DFT results

Task: estimate the r2SCAN result for ScNi<sub>3</sub>Zn<sub>2</sub> in P6/mmm.
Answer: interband ε2 (3 eV) 13 and interband ε2 (5 eV) 4.5

Q: What does r2SCAN give for MgPtF<sub>6</sub> in R-3 (at 600 kelvin)?
A: The cubic forces at classical thermal displacements percent of harmonic is 23, the four phonon percent of heat carrying phonons scattering is 15 and the tunnelling percent of conductivity is 9.

Q: What does PBEsol give for BaCdBiF in P4/nmm?
A: The lattice constant a is 4.633 Å, the lattice constant c is 9.692 Å, the density is 7.626 g/cm³ and the mean distance to the nearest neighbour is 2.828 Å.

Q: What does r2SCAN give for La<sub>8</sub>NiIr<sub>3</sub>Au<sub>4</sub> in R-3m?
A: The resistivity times mean free path along worst axis is 26.0 ×10⁻¹⁶ Ω m².

Q: What does HSE06 + SOC give for positive charge carriers (holes) in Sr<sub>2</sub>CaP<sub>2</sub> in Cmc2<sub>1</sub>?
A: The Seebeck coefficient at 900 K (doping 1e+18 per cm³) is 690 μV/K, the Seebeck coefficient at 900 K (doping 1e+19 per cm³) is 492 μV/K, the Seebeck coefficient at 900 K (doping 1e+20 per cm³) is 297 μV/K and the Seebeck coefficient at 900 K (doping 1e+21 per cm³) is 122 μV/K.

Task: estimate the HSE06 + SOC result for positive charge carriers (holes) in In<sub>2</sub>AlAs<sub>3</sub> in I-4m2.
Answer: Seebeck coefficient at 900 K (doping 1e+18 per cm³) 623 μV/K, Seebeck coefficient at 900 K (doping 1e+19 per cm³) 430 μV/K, Seebeck coefficient at 900 K (doping 1e+20 per cm³) 246 μV/K and Seebeck coefficient at 900 K (doping 1e+21 per cm³) 107 μV/K

Q: What does HSE06 give for CdSnSbP in Cc?
A: The net magnetic moment is 0.00 μB/atom.

Q: What does rev-vdW-DF2 give for a neutral Zr antisite on the Pt site (site 2 of 4) in ZrTi<sub>3</sub>Pt<sub>4</sub>Si<sub>4</sub> in Pm (24-atom supercell)?
A: The density of states within about 0.4 eV of the Fermi level is 0.539 states/eV per atom.

Task: estimate the r2SCAN+U result for YVO<sub>3</sub> in P6<sub>3</sub>cm.
Answer: electrons per atom (filled shells, Y 4d) 1.2, band centre from the valence band top (filled shells, Y 4d) -4.27 eV, electrons per atom (filled shells, V 3d) 3.1, band centre from the valence band top (filled shells, V 3d) -2.52 eV, electrons per atom (filled shells, O 2p) 5.0 and band centre from the valence band top (filled shells, O 2p) -3.94 eV

Task: estimate the r2SCAN result for Ru in Pt at 900 K.
Answer: free energy of segregation to grain boundaries 0.082 eV, segregation energy at the deepest site -0.165 eV and volume added per dissolved atom -1.81 Å³

Q: What does r2SCAN+rVV10 give for NaC10NF14 in P-1?
A: The quadrupole coupling size (N) is 5.33 MHz and the highest NQR line (N) is 5.27 MHz.

Task: estimate the r2SCAN+rVV10 result for K<sub>2</sub>MnSe<sub>3</sub> in C2/c.
Answer: net magnetic moment 0.50 μB/atom

Task: estimate the r2SCAN result for KHf<sub>2</sub>(PO<sub>4</sub>)<sub>3</sub> in R-3c.
Answer: mean on site force constant (K) 34 N/m, mean on site force constant (Hf) 419 N/m, mean on site force constant (P) 1032 N/m and mean on site force constant (O) 358 N/m

Q: What does r2SCAN give for CaScGa<sub>2</sub> in Amm2?
A: The mean Bader basin volume (Ca) is 14.5 Å³, the mean Bader basin volume (Sc) is 14.6 Å³ and the mean Bader basin volume (Ga) is 31.1 Å³.

Task: estimate the r2SCAN result for Ta4NbRu in Cmmm.
Answer: formation energy -0.24 eV/atom

Q: What does r2SCAN+U+rVV10 give for CuMg<sub>2</sub>Cl<sub>6</sub> in C2/m?
A: The largest spin moment within a sphere is 0.63 μB.

Q: What does r2SCAN give for Ca<sub>7</sub>Sn<sub>6</sub> in Pnma?
A: The states at the Fermi level is 0.50 per eV per atom.

Q: What does r2SCAN and r2SCAN+rVV10 give for Cs<sub>2</sub>AgNbS<sub>4</sub> in Fddd?
A: The electronic permittivity is 3.93, the ionic permittivity is 2.48, the refractive index is 1.98, the birefringence is 0.280, the reflectance below the gap is 0.109 and the electronic polarisability is 29.9 Å³ per formula unit.

Task: estimate the r2SCAN result for Mg<sub>4</sub>RhPt<sub>3</sub> in P4/mmm.
Answer: resistivity times mean free path along worst axis 22.3 ×10⁻¹⁶ Ω m²

Q: What does r2SCAN give for CSi<sub>4</sub> in Imm2?
A: The density of states within about 0.2 eV of the Fermi level is 0.047 states/eV per atom, the shear modulus (Hill average) is 89.18 GPa, the Young's modulus (Hill average) is 213.4 GPa, the Poisson's ratio (Hill average) is 0.197, the Vickers hardness (empirical estimate) is 13.47 GPa and the longitudinal speed of sound in a polycrystal is 9.440 km/s.

Task: estimate the r2SCAN result for a slab model of the (100) surface of Ta<sub>4</sub>Mo (~11 Å thick ({210} of the parent cubic lattice), outermost Ta replaced by Zr).
Answer: work function 3.56 eV

Task: estimate the r2SCAN result for Al2ZnSnN4 in Pm.
Answer: theoretical smallest direct gap 1.239 eV

Task: estimate the r2SCAN result for NH<sub>4</sub>NaLi<sub>2</sub>(SO<sub>4</sub>)<sub>2</sub> in C2.
Answer: bulk modulus 35 GPa

Q: What does G0W0 from r2SCAN give for KNb<sub>4</sub>Sb<sub>5</sub>O<sub>18</sub> in Cm?
A: The theoretical band gap by G0W0 is 4.18 eV.

Q: What does r2SCAN give for W<sub>3</sub>Mo<sub>13</sub> in Amm2?
A: The states at the Fermi level is 0.50 per eV per atom.

Q: What does r2SCAN give for KRa2BiO5 in Immm?
A: The volume is 19.9 Å³/atom.

Task: estimate the PBEsol result for HfZrGe2O8 in Cm (at 5 GPa).
Answer: static dielectric constant 12.0

Q: What does r2SCAN give for Hf<sub>3</sub>SnN<sub>2</sub> in P6<sub>3</sub>/mmc?
A: The lattice constant a is 3.197 Å and the lattice constant c is 20.14 Å.

Q: What does r2SCAN give for BaPtNpO<sub>6</sub> in P312?
A: The magnetisation is 0.079 T.

Task: estimate the r2SCAN result for amorphous C<sub>5</sub>Co<sub>72</sub>Nb<sub>6</sub>P<sub>17</sub> (remark: a learned potential made the glass).
Answer: density 8.08 g/cm³

Task: estimate the r2SCAN result for the (11-20) face of Zr<sub>2</sub>Zn<sub>2</sub>GaAl in P-6m2 (6.4 Å thick film).
Answer: density of states within about 0.2 eV of the Fermi level 0.775 states/eV per atom

Task: estimate the HSE06 + SOC result for Ba<sub>4</sub>Bi<sub>2</sub>O in I4/mmm.
Answer: undoped Seebeck coefficient (a, 300 K) 112 μV/K, undoped Seebeck coefficient (a, 600 K) 62 μV/K, undoped Seebeck coefficient (a, 900 K) 31 μV/K, undoped Seebeck coefficient (c, 300 K) -679 μV/K, undoped Seebeck coefficient (c, 600 K) -449 μV/K and undoped Seebeck coefficient (c, 900 K) -294 μV/K